hexagonal Cd (0001)/eulytite-type Bi₄Ge₃O₁₂ (100) stack
functional: r²SCAN+rVV10
shortest nearest-neighbour distance across the interface: 2.17 Å
interface dipole (ID): -1.25 eV